Calculations on Bi2PtO6 (space group C2/c, #15) with r²SCAN+rVV10 yield a magnetic moment of 0.00 μB/formula unit.

Calculations on cobalt niobate (space group Pbcn, #60) with PBE0 yield a magnetic moment of 3.00 μB/formula unit.

With DFT (LDA), we obtain for SrCaIrGaO6 (space group Cm) (remark: another spin order may be lower) a magnetic moment of 1.18 μB/formula unit.

With DFT-r2SCAN, we obtain for YPtP (space group P63/mmc) a magnetic moment of 0.00 μB/formula unit.